Crystal & Space group & Theory & Remark & Total spin moment per formula unit [μB] \\
\hline
Fe1 Ge1 Ru4 Zn2 & P4/mmm, no. 123 & r2SCAN meta-GGA & - & 0.00 \\
Sr1 Te4 Y2 & C2/m, no. 12 & r2SCAN meta-GGA & - & 0.00 \\
ErH2(BH4) & Pban & HSE06+D3 & 4f moments left out & 0.00 \\
Pt1 Ta1 Te5 & Cmcm, no. 63 & r2SCAN+rVV10 & - & 0.00 \\
Fe1 Lu2 Na2 O5 & P1, no. 1 & r2SCAN+U & - & 0.00 \\
Ag1 Al2 Cu1 S4 & I-42m, no. 121 & HSE06 hybrid DFT & - & 0.00 \\
Ag1 Br1 F3 H1 Sr3 & Imm2, no. 44 & r2SCAN meta-GGA & - & 0.00 \\
O12 Sr4 Ta3 Ti1 & Im-3m, no. 229 & r2SCAN meta-GGA & the magnetic order is undecided & 0.00 \\
As4 Ge1 Sn1 Zn2 & I-4, no. 82 & r2SCAN meta-GGA & - & 0.00 \\
half-Heusler TaIrGe & - & BEEF-vdW & - & 0.00 \\
Br1 Cd1 S2 Sb1 & C2/m, no. 12 & HSE06+D3 & - & 0.00 \\
F4 In1 Mo1 & I4$_{1}$md, no. 109 & r2SCAN+U & - & 0.00 \\